crystal; symmetry; theory; remark; total spin moment [μB/formula unit]
orthorhombic CrNb2CN2; Immm, no. 71; PBEsol; another spin order may be lower; 1.99
tetragonal MoVFeAl; P4mm, no. 99; PBEsol; another spin order may be lower; 2.31
tetragonal Ca5Ge3; I4/mcm, no. 140; r2SCAN; -; 0.00
rhombohedral LiAsTeO6; R3, no. 146; r2SCAN; -; 0.00
CoNi5; P4/mmm; HSE12; -; 5.80
rock-salt HgPo; -; r²SCAN+rVV10; -; 0.00
Th3SnO8; P2/c; r2SCAN; -; 0.00
orthorhombic MnIrSi; Pnma, no. 62; r2SCAN; -; 0.00
orthorhombic Mn10Ir16P3; Cmmm, no. 65; r2SCAN; the magnetic order is undecided; 0.00
orthorhombic FePd3Ag; Cmcm, no. 63; r2SCAN; another spin order may be lower; 4.13
SrBaRu2O6; P4/mmm; PBEsol; doubtful; 3.42
beta-As2Te3; -; HSE06+D3; -; 0.00
tetragonal Li3Ni2; I41/amd, no. 141; r2SCAN; -; 0.00
TmH3; P63/mmc; MS1; another spin order may be lower; 1.88
tetragonal TaV2Pt; P42/mmc, no. 131; r2SCAN; -; 0.00
tetragonal Y2TiRuSi2; P-4m2, no. 115; r2SCAN; -; 0.77
Zr4IrGa; P4/mcc; PBEsol; -; 0.00
orthorhombic Cd2CrGe2; Imm2, no. 44; r2SCAN; another spin order may be lower; 3.82
monoclinic CsCaMnCl6; C2, no. 5; PBEsol; -; 4.00
monoclinic Fe3Ni7; C2/m, no. 12; r2SCAN; -; 14.16
tetragonal Mn2Rh4AlSi; P4/mmm, no. 123; r2SCAN; -; 9.17
tetragonal CsTlRuBr6; I-4m2, no. 119; HSE06; another spin order may be lower; 2.00
monoclinic Sc3IrC4; C2/m, no. 12; r2SCAN; -; 0.00
rhombohedral Sc2AsS; R-3m, no. 166; PBEsol; -; 0.00